CsVS2 (space group P-1) | r2SCAN+rVV10 | conventional cell volume: 238.7 Å³ | number of atoms in the cell: 8
ScGaN2 (space group P-4m2) | DFT (PBE) | unit-cell volume: 52.94 Å³ | number of formula units Z: 1
Sr3Fe2CuO8 (space group Pmmm) | DFT (PBEsol) | unit cell volume (Z = 1): 163.3 Å³
MgLi2 (space group Fd-3m) | DFT (r2SCAN) | unit cell volume: 480.2 Å³ | number of atoms in the cell: 24
Mg2CdZn2Se5 (space group I-4m2) | r2SCAN+D4 | conventional cell volume: 500.6 Å³ | number of formula units Z: 2
SnHgS2 (space group P-3m1) | PET-OMat-S (machine-learned potential) | unit cell volume (4 atoms): 117.0 Å³ | volume per atom: 29.25 Å³
Sc2MnPt9 (space group I4/mmm) | DFT (r2SCAN) (remark: not the ground state) | unit cell volume (48 atoms): 744.4 Å³ | volume per atom: 15.51 Å³
CsZnAs (space group C2/m) | r2SCAN+rVV10 | unit-cell volume (Z = 4): 384.0 Å³
NaLi4Cl5 (space group C2/m) | DFT (r2SCAN) | unit-cell volume: 356.8 Å³ | number of formula units Z: 2
ZrSe2 (space group P2_1/c) | GFN1-xTB (tight binding) | cell volume V: 279.2 Å³ | number of atoms in the cell: 12
KOsF6 (space group R-3) | DFT (LDA) | cell volume V (hexagonal axes, Z = 3): 316.2 Å³
K3OBr (space group P4/mbm) | hybrid DFT (HSE06) | volume of the conventional unit cell (10 atoms): 285.4 Å³ | volume per atom: 28.54 Å³